According to DFT (r2SCAN), Ba2Pt4Ge3As in P-4m2 has a unscreened plasma energy of free electrons of 4.19 eV, a least unscreened plasma energy over polarisations of 2.00 eV, a lowest plasmon of 12.66 eV, a plasmonic quality −ε1/ε2 at 633 nm of 0.44, a sunlight absorbed by an opaque piece of 41 % and a daylight through a 10 nm film of 36 %.
At the DFT (r2SCAN) level, full-Heusler Rh2MnSn shows a unscreened plasma energy of free electrons of 4.86 eV, a lowest plasmon of 6.14 eV, a sunlight absorbed by an opaque piece of 49 %, a daylight through a 10 nm film of 31 % and a mean interband ε2 from 800 to 2500 nm of 18.
According to DFT (r2SCAN), CsBC2F8 in P21/m has a density of 2.95 g/cm³.
At the DFT (r2SCAN) level, half-Heusler ScPdSb (remark: signs depend on the cell's orientation) shows a piezoelectric strain coefficient (d14) of 2.6 pC/N.
According to Slack's formula on r²SCAN's elastic constants, samarium nitride (SmN) in Fm-3m has a lattice thermal conductivity at 300 K by Slack's formula of 88.9 W/(m K).
At the PET-OMat-S (machine-learned potential) level, MnGe4S2Se3 in R3m (remark: not the ground state) shows a lowest optical phonon at the zone centre (negative if imaginary) of 28.72 cm⁻¹.
According to r²SCAN+rVV10, NaTl5Cl6 (sodium thallium chloride) in C2/m has an electron density of states mass of 0.55 m_e, an effective density of conduction states at 300 K of 1e+19 per cm³, a distance to the next conduction band of 0.90 eV, a hole mass of 0.97 m_e, a hole density of states mass of 2.0 m_e and an effective density of valence states at 300 K of 7e+19 per cm³.
At the DFT (LDA) level, neutral Ca on the Ge site (3-fold site) in CaZnGe (calcium zinc germanide) in P31m (27-atom cell) shows a density of states within about 0.4 eV of the Fermi level of 0.317 states/eV per atom.
At the r²SCAN+rVV10 level, ZrTeS in P3m1 shows a free path beyond which half of the heat is carried at 300 K by the Boltzmann equation in r2SCAN of 43.0 nm and a share of the heat-carrying phonons' scattering that is by four-phonon collisions at 300 K by the Boltzmann equation in r2SCAN of 5.8 %.
According to DFT (r2SCAN), Hf12In3Al in P4/mmm has a volume of 21.1 Å³/atom.
According to DFT (r2SCAN), tetragonal beta-bismuth(III) oxide has a largest longitudinal e of 0.45 C/m², a largest longitudinal d of 7.4 pC/N, a largest shear d of 15.2 pC/N, a size of hydrostatic d of 0.0 pC/N, a largest longitudinal g of 25.1 mV m/N and a largest thickness coupling k2 of 0.9 %.
At the DFT (r2SCAN) level, V-phase Sc2AlSi2(3 1 0) surface (Si-terminated, with Sc beneath) shows a work function of 3.90 eV.
According to r²SCAN+U, VO2 in P-1 (remark: without LO-TO splitting) has a highest zone-center phonon frequency of 879 cm-1. In experiments on VO2 (low-temperature phase, P21/c), the highest zone-centre phonon is 710 cm⁻¹ (infrared-active, E perpendicular to a_m, infrared spectroscopy).
At the DFT (r2SCAN) level, YCuZn3 intermetallic in Cmcm shows a reflectance (450 nm) of 44 %, a reflectance (550 nm) of 70 %, a reflectance (633 nm) of 79 % and a reflectance (650 nm) of 80 %.
According to DFT (PBEsol), PbZn4Te5 (lead zinc telluride) in Imm2 has a formation energy of -0.31 eV/atom.
At the r²SCAN+rVV10 level, ordered MoTe1.5Se0.5 in P3m1 shows a bulk modulus of 42 GPa.
According to DFT (PBEsol), La2Ni2Al in Immm has a lowest optical phonon at the zone centre (negative if imaginary) of 84.13 cm⁻¹.
At the r²SCAN+rVV10 level, the (0 0 1) surface plane of příbramite (copper antimony diselenide) in Pnma (CuSe-terminated, with Se beneath) shows a theoretical gap at face of 0.71 eV.
According to r²SCAN+rVV10 with HSE06 band edges, an orthorhombic AlInN2 (100) [wurtzite (11-20)]/tetragonal BaWO4 (001) junction has a valence offset (film less substrate) of 2.50 eV and a conduction offset (film less substrate) of -1.20 eV.
At the DFT (r2SCAN) level, V5Fe2 intermetallic in C2/m shows a shear modulus of 71.3 GPa, a Young's modulus of 181 GPa, a Poisson ratio of 0.27, a density of 6.85 g/cm³, a hydrostatic bulk modulus of 132 GPa and a universal anisotropy index of 0.56.
According to r²SCAN+rVV10, RbBa4Sb3O in I4/mcm has an electron mass (in the ab plane) of 0.66 m_e and an electron mass (along c) of 6.6 m_e.
According to MACE-MPA-0 (machine-learned potential), Y2NiIn in P4/mmm has a lowest optical phonon at the zone centre (negative if imaginary) of 80.13 cm⁻¹.
At the r²SCAN with HSE06's shift level, amorphous Ge21Se42S37 (remark: a learned potential made the glass; this method failed a lab check: Tauc gap, between like materials) shows a theoretical Tauc gap of 2.010 eV.
At the hybrid DFT (HSE06) level, Mn6SbO12 in R-3 shows a theoretical gap of one spin of 4.73 eV.